Crystal; Space group; Theory; Result
Nb5Se4; I4/m; HSE06; volume of the unit cell (18 atoms) 334.1 Å³
Cd2O3Zn; C2/m, monoclinic; PBEsol; "volume of the unit cell 314.3 Å³; number of atoms in the cell 24"
Pd4ScSr2YZn4; C2/m, monoclinic; PET-OMat-S (machine-learned potential); volume of the unit cell (Z = 2) 526.1 Å³
OScZr3; Pm-3m, cubic; LAK; "volume of the unit cell (Z = 1) 98.94 Å³; volume per atom 19.79 Å³"
BaCoH6Ru; Cc, monoclinic; r2SCANh; "volume of the unit cell (36 atoms) 397.8 Å³; volume per atom 11.05 Å³"
CSi5; P3m1, trigonal; LDA; "volume of the unit cell (6 atoms) 98.04 Å³; volume per atom 16.34 Å³"
Hf2N; P42/mnm; r2SCAN; volume of the unit cell (6 atoms) 92.16 Å³
Zn2SeO; P-4m2; PET-OMAD-S (machine-learned potential); "volume of the unit cell (4 atoms) 65.56 Å³; volume per atom 16.39 Å³"
GeO4Sn; P-42_1m, tetragonal; SevenNet-l3i5 (machine-learned potential); "volume of the unit cell 133.9 Å³; number of formula units Z 2"
CMoN5Ta5; P3m1, trigonal; r2SCAN; "volume of the unit cell 129.2 Å³; number of atoms in the cell 12; volume per atom 10.77 Å³"
S4Y3; Cmmm, orthorhombic; r2SCAN; volume of the unit cell (Z = 2) 336.6 Å³
zinc-blende CdTe; F-43m, cubic; PW91; "volume of the unit cell 290.1 Å³; number of atoms in the cell 8"
GeNb2Si2Ti3V; Amm2, orthorhombic; r2SCAN; "volume of the unit cell 281.7 Å³; number of formula units Z 2"
LiZn2; Fd-3m, cubic; r2SCAN; volume of the unit cell (24 atoms) 367.9 Å³
(NH3)2·H2O; P21/c; r2SCAN+rVV10; "volume of the unit cell 330.0 Å³; number of atoms in the cell 44; volume per atom 7.500 Å³"
Fe2Co2PtNi7; Pmm2; EAM (force field); "volume of the unit cell 134.5 Å³; number of atoms in the cell 12"
AlAs2Ga5N4; P3m1, trigonal; PBEsol; "volume of the unit cell 173.6 Å³; number of formula units Z 1"
AlAs2B; C2/m, monoclinic; PBE; "volume of the unit cell 297.2 Å³; number of atoms in the cell 16"
marcasite-type RuSb2; Pnnm; r2SCAN; "volume of the unit cell 129.0 Å³; number of atoms in the cell 6"
NaMgAs; P4/nmm; r2SCAN+D4; "volume of the unit cell 135.8 Å³; number of atoms in the cell 6"
AgAu2Mg3; P-3m1, trigonal; r2SCAN; "volume of the unit cell 211.6 Å³; number of atoms in the cell 12"
Tb5CoBi3; P63/mcm; PBE; "volume of the unit cell (Z = 2) 491.0 Å³; volume per atom 27.28 Å³"
FeB-type SiZr; -; PBEsol; "volume of the unit cell 138.1 Å³; number of formula units Z 4"
CuGaTe2; Pm, monoclinic; rev-vdW-DF2; "volume of the unit cell 103.3 Å³; number of formula units Z 1"